Within r2SCAN+rVV10, C12H10Cl2Cu2N2 [P21/c] is found to have a quadrupole coupling size (Cu) of 31.3 MHz, a highest NQR line (Cu) of 16.2 MHz, a field gradient Vzz (Cl) of -6.40 ×10²¹ V/m², a field gradient's asymmetry (Cl) of 0.37, a quadrupole coupling size (Cl) of 12.6 MHz and a highest NQR line (Cl) of 6.46 MHz.
rubidium chromium vanadium iodide (RbCrVI6) [P312] was studied in r2SCAN+U+rVV10, where its quadrupole coupling size (Cr) equals 0.847 MHz, its highest NQR line (Cr) equals 0.424 MHz, its field gradient Vzz (V) equals 0.30 ×10²¹ V/m², its field gradient's asymmetry (V) equals 0.00, its quadrupole coupling size (V) equals 0.374 MHz and its highest NQR line (V) equals 0.080 MHz.
Within r2SCAN+rVV10, C30H12F6N2O2S4 [P-1] is found to have a quadrupole coupling size (N) of 4.25 MHz and a highest NQR line (N) of 3.31 MHz.
Within r²SCAN, the Pd-Zn-Al compound Pd5Zn2Al [Pbam] is found to have a quadrupole coupling size (Al) of 5.18 MHz and a highest NQR line (Al) of 1.45 MHz.
the Mg-Ga compound MgGa [Pmma] was studied in r²SCAN, where its quadrupole coupling size (Ga) equals 7.61 MHz and its highest NQR line (Ga) equals 3.84 MHz.
VZnGa [P4/nmm] was studied in r²SCAN, where its quadrupole coupling size (Zn) equals 17.5 MHz, its highest NQR line (Zn) equals 5.24 MHz, its field gradient Vzz (Ga) equals -4.29 ×10²¹ V/m², its field gradient's asymmetry (Ga) equals 0.00, its quadrupole coupling size (Ga) equals 17.8 MHz and its highest NQR line (Ga) equals 8.88 MHz.
the Ti-Ta-Mn compound TiTaMn4 [F-43m] was studied in r²SCAN, where its quadrupole coupling size (Ta) equals 79.8 MHz, its highest NQR line (Ta) equals 17.1 MHz, its field gradient Vzz (Mn) equals -1.78 ×10²¹ V/m², its field gradient's asymmetry (Mn) equals 0.06, its quadrupole coupling size (Mn) equals 14.2 MHz and its highest NQR line (Mn) equals 4.27 MHz.
Within r²SCAN, strontium magnesium nickel germanide (Sr2MgNi3Ge4) [P-4m2] is found to have a quadrupole coupling size (Mg) of 0.365 MHz and a highest NQR line (Mg) of 0.109 MHz.